Calculations on the XPS Si 2p signal of orthorhombic Ru2Si3 (reference: silicon, in space group 227) with r2SCAN yield a binding energy from the valence band top of 99.33 eV, a binding energy shift of 0.54 eV, an initial state part of the shift of 0.63 eV and a screening part of the shift of -0.09 eV.

With r2SCAN, we obtain for the XPS O 1s signal of monoclinic RuO4 (C2/c, No. 15) (reference: IrO2, in space group 136) a binding energy from the valence band top of 528.49 eV, a binding energy shift of -1.51 eV, an initial state part of the shift of -2.62 eV and a screening part of the shift of 1.11 eV.

With HSE06, we obtain for the La 3d5/2 core level of LaY7O12 (I212121) a binding energy from the valence band top of 826.39 eV.

With r2SCAN, we obtain for the XPS Cu 2p signal of hexagonal Cu3Ta7O19 (P6_3/m, No. 176) (reference: copper, in space group 225) a binding energy from the valence band top of 932.08 eV, a binding energy shift of -0.62 eV, an initial state part of the shift of -2.04 eV and a screening part of the shift of 1.42 eV.

With r2SCAN, we obtain for the XPS Cu 2p signal of tetragonal BiCuOSe (P4/nmm, No. 129) (reference: copper, in space group 225) a binding energy from the valence band top of 932.30 eV, a binding energy shift of -0.40 eV, an initial state part of the shift of -1.31 eV and a screening part of the shift of 0.91 eV.

With HSE06, we obtain for the O 1s core level of Zn2SiO4 (I-42d) a binding energy from the valence band top of 527.33 eV.

Calculations on the XPS Sb 3d signal of cubic ordered In0.75Al0.25Sb (P-43m, No. 215) (reference: antimony, in space group 166) with r2SCAN yield a binding energy from the valence band top of 527.44 eV, a binding energy shift of -0.76 eV, an initial state part of the shift of -1.12 eV and a screening part of the shift of 0.36 eV.

Calculations on the XPS O 1s signal of tetragonal YOF (P4/nmm, No. 129) with HSE06 yield a binding energy from the valence band top of 526.10 eV.

Calculations on the XPS Te 3d signal of tetradymite-type Bi2Te2Se (reference: NiTe2, in space group 164) with r2SCAN yield a binding energy from the valence band top of 572.10 eV, a binding energy shift of -0.52 eV, an initial state part of the shift of -0.92 eV and a screening part of the shift of 0.40 eV.

With HSE06, we obtain for the Ge 3d5/2 core level of pyrochlore Y2Ge2O7 (Fd-3m) a binding energy from the valence band top of 27.98 eV.

With HSE06, we obtain for the Cd 3d5/2 core level of Hg3CdS4 (I-42m) a binding energy from the valence band top of 401.62 eV.

Calculations on the XPS Ge 3d5/2 signal of CdGeP2 chalcopyrite with HSE06 yield a binding energy from the valence band top of 29.29 eV.

With HSE06, we obtain for the XPS O 1s signal of tetragonal SrAg2V4O12 (P4/nbm, No. 125) a binding energy from the valence band top of 527.62 eV.

With r2SCAN, we obtain for the XPS O 1s signal of calcite-type FeBO3 (reference: IrO2, in space group 136) a binding energy from the valence band top of 528.96 eV, a binding energy shift of -1.04 eV, an initial state part of the shift of -2.71 eV and a screening part of the shift of 1.67 eV.

Calculations on the XPS Sr 3d5/2 signal of orthorhombic Sr2Sn (Pnma, No. 62) with HSE06 yield a binding energy from the valence band top of 132.59 eV.

Calculations on the XPS Ga 2p signal of cubic ordered In1.5Ga0.5O3 (Ia-3, No. 206) (reference: gallium, in space group 64) with r2SCAN yield a binding energy from the valence band top of 1115.41 eV, a binding energy shift of -0.99 eV, an initial state part of the shift of -3.03 eV and a screening part of the shift of 2.04 eV.